Calculated properties

NaLaBiScO6 (Pc, No. 7) by r2SCAN -> unit cell volume (20 atoms) 267.2 Å³
Ta2Be (I4/mcm) by r2SCAN+rVV10 -> cell volume 175.7 Å³, number of formula units Z 4, volume per atom 14.64 Å³
Cd3N2 (R-3c, No. 167) by PBEsol -> unit cell volume (hexagonal axes, Z = 6) 462.9 Å³
Mn4AsCl5 (P2/m) by r2SCAN+U+rVV10 -> unit cell volume 237.4 Å³, number of atoms in the cell 10
TaSiC2 (P1, No. 1) by PBEsol -> unit cell volume (Z = 2) 92.92 Å³
Ca2Zn3La (P4/mmm, No. 123) by SevenNet-0 (machine-learned potential) -> cell volume V (Z = 1) 153.7 Å³
GeSi5N8 (Pm, No. 6) by PET-MAD-S 1.6 (machine-learned potential) -> unit cell volume 149.7 Å³, number of formula units Z 1, volume per atom 10.69 Å³
chalcopyrite AgInSe2 (I-42d, No. 122) by r2SCAN -> unit cell volume 449.1 Å³, number of formula units Z 4
Ta3AsTe3 (P6_3/m, No. 176) by r2SCAN -> volume of the unit cell (Z = 2) 334.5 Å³
TlFeSbBr6 (P-1, No. 2) by r2SCAN+rVV10 -> unit cell volume 574.2 Å³, number of atoms in the cell 18, volume per atom 31.90 Å³
Cd2GaSbS2 (Cmc21) by r2SCAN+rVV10 -> unit cell volume (Z = 4) 625.9 Å³
BaZn2Sb (P4mm, No. 99) by HISS -> unit cell volume (Z = 1) 118.1 Å³
MgZnO2 (C2, No. 5) by rigid-ion Morse (force field) -> volume of the unit cell 285.2 Å³, number of formula units Z 6
LaNbGe3 (P6_3/mmc, No. 194) by r2SCAN -> cell volume (10 atoms) 208.0 Å³
Ni2CoCuSn4 (P-3m1, No. 164) by PBEsol -> unit cell volume 136.1 Å³, number of formula units Z 1
K2NaAlP2 (Ibam) by r2SCAN -> unit cell volume (Z = 4) 604.1 Å³, volume per atom 25.17 Å³